First-principles data

| crystal | symmetry | theory | result |
|---|---|---|---|
| Y5In2Ge2 | Cmce | r2SCAN | mean Bader charge on yttrium atoms 1.54 e; mean Bader charge on indium atoms -1.75 e; mean Bader charge on germanium atoms -2.10 e |
| orthorhombic PtMg2 | Pnma | r2SCAN | mean Bader charge on magnesium atoms 1.55 e; mean Bader charge on platinum atoms -3.10 e |
| Ti3Ni4Sb4 | I-42m | r2SCAN | mean Bader charge on titanium atoms 1.41 e; mean Bader charge on nickel atoms -0.75 e; mean Bader charge on antimony atoms -0.30 e |
| Ruddlesden-Popper Sr2TiO4 | I4/mmm | r2SCAN | mean Bader charge on strontium atoms 1.59 e; mean Bader charge on titanium atoms 2.32 e; mean Bader charge on oxygen atoms -1.38 e |
| LiHgO | C2/m | r2SCAN+rVV10 | mean Bader charge on lithium atoms 0.89 e; mean Bader charge on mercury atoms 0.42 e; mean Bader charge on oxygen atoms -1.30 e |
| trigonal CrLiRb2Br6 | P-3m1 | r2SCAN+U+rVV10 | mean Bader charge on rubidium atoms 0.87 e; mean Bader charge on lithium atoms 0.90 e; mean Bader charge on chromium atoms 1.49 e; mean Bader charge on bromine atoms -0.69 e |
| C5H8O5 | C2 | r2SCAN+rVV10 | mean Bader charge on carbon atoms 0.86 e; mean Bader charge on hydrogen atoms 0.23 e; mean Bader charge on oxygen atoms -1.22 e |
| Bi2In3O8 | C2/m | r2SCAN | mean Bader charge on bismuth atoms 2.07 e; mean Bader charge on indium atoms 1.94 e; mean Bader charge on oxygen atoms -1.24 e |
| monoclinic Zn2Ti2Sc | C2/m | r2SCAN | mean Bader charge on scandium atoms 1.34 e; mean Bader charge on titanium atoms 0.51 e; mean Bader charge on zinc atoms -1.18 e |
| orthorhombic GaZn2PtLa | Imm2 | r2SCAN | mean Bader charge on lanthanum atoms 1.62 e; mean Bader charge on platinum atoms -1.44 e; mean Bader charge on zinc atoms -0.11 e; mean Bader charge on gallium atoms 0.05 e |
| tetragonal Cs4HTeI | I4mm | r2SCAN+rVV10 | mean Bader charge on cesium atoms 0.76 e; mean Bader charge on hydrogen atoms -0.75 e; mean Bader charge on tellurium atoms -1.47 e; mean Bader charge on iodine atoms -0.82 e |
| hexagonal gadolinium chloride (GdCl3) | P6_3/m | r2SCAN | mean Bader charge on gadolinium atoms 2.13 e; mean Bader charge on chlorine atoms -0.71 e |
| Bi2OSe2 | Cmc21 | r2SCAN+rVV10 | mean Bader charge on bismuth atoms 1.44 e; mean Bader charge on oxygen atoms -1.22 e; mean Bader charge on selenium atoms -0.83 e |
| CeVF6 | C2/m | r2SCAN+U | mean Bader charge on cerium atoms 2.39 e; mean Bader charge on vanadium atoms 2.16 e; mean Bader charge on fluorine atoms -0.76 e |
| orthorhombic Ni7Mg2P4 | Pmn2_1 | r2SCAN | mean Bader charge on magnesium atoms 1.67 e; mean Bader charge on nickel atoms -0.05 e; mean Bader charge on phosphorus atoms -0.74 e |
| monoclinic In2PtBa3 | C2/c | r2SCAN | mean Bader charge on barium atoms 1.13 e; mean Bader charge on platinum atoms -1.62 e; mean Bader charge on indium atoms -0.89 e |